## amorphous C44B35Si21 at 2.629 g/cm³
r2SCAN+rVV10 results
remark: a learned potential made the glass
high-frequency relative permittivity (ε∞): 9.40
ε_static: 14.4

## amorphous Si56Al35Zr9 oxynitride with 34% N
r2SCAN+rVV10 results
remark: a learned potential made the glass
high-frequency relative permittivity (ε∞): 3.24
ε_static: 8.37

## amorphous Zr54Hf46 oxide
r2SCAN+rVV10 results
remark: a learned potential made the glass
high-frequency relative permittivity (ε∞): 4.49
ε_static: 20.0

## Y2O3–ZrO2 glass (33.3 mol% Y2O3, 66.7 mol% ZrO2)
r2SCAN+rVV10 results
remark: a learned potential made the glass
high-frequency relative permittivity (ε∞): 4.30
ε_static: 20.8

## ZnO-SnO2-Ga2O3 glass (molar ratio 78.4:18.6:3.1)
r2SCAN+rVV10 results
remark: a learned potential made the glass
high-frequency relative permittivity (ε∞): 4.23
ε_static: 13.7

## amorphous Sn54Zn23Zr14W9 oxide
r2SCAN+rVV10 results
remark: a learned potential made the glass
high-frequency relative permittivity (ε∞): 4.25
ε_static: 15.1

## ZnO–GeO2 glass (74 mol% ZnO, 26 mol% GeO2)
r2SCAN+rVV10 results
remark: a learned potential made the glass
high-frequency relative permittivity (ε∞): 3.75
ε_static: 11.5

## TiO2–Bi2O3–TeO2 glass (67.8 mol% TiO2, 9.3 mol% Bi2O3, 23 mol% TeO2)
r2SCAN+rVV10 results
remark: a learned potential made the glass
high-frequency relative permittivity (ε∞): 5.24
ε_static: 28.2

## Si0.67Zr0.17Al0.09Mg0.07O1.19N0.46 glass
r2SCAN+rVV10 results
remark: a learned potential made the glass
high-frequency relative permittivity (ε∞): 3.26
ε_static: 8.51

## SiO2–K2O–B2O3 glass (66.7 mol% SiO2, 19.3 mol% K2O, 14 mol% B2O3)
r2SCAN+rVV10 results
remark: a learned potential made the glass
high-frequency relative permittivity (ε∞): 2.16
ε_static: 5.52

## C27H35Si38 glass (ρ = 2.136 g/cm³)
r2SCAN+rVV10 results
remark: a learned potential made the glass; the alloy has partly unmixed
high-frequency relative permittivity (ε∞): 5.67
ε_static: 8.38

## La2O3–SiO2–Al2O3 glass (45.4 mol% La2O3, 46.2 mol% SiO2, 8.5 mol% Al2O3)
r2SCAN+rVV10 results
remark: a learned potential made the glass
high-frequency relative permittivity (ε∞): 3.49
ε_static: 16.2